First-principles data

According to DFT-PBE, HfZrGe2O8 in C2/m has a volume of the conventional unit cell (24 atoms) of 272.8 Å³.
According to DFT-PBE, MgEr2Se4 spinel has a unit-cell volume (Z = 8) of 1564 Å³ and a volume per atom of 27.93 Å³.
According to DFT (r2SCAN), pyrochlore Sn2Yb2O7 has a volume of the conventional unit cell of 1099 Å³ and a number of atoms in the cell of 88.
At the DFT (r2SCAN) level, FeYC in No. 129 shows a unit cell volume (6 atoms) of 88.38 Å³ and a volume per atom of 14.73 Å³.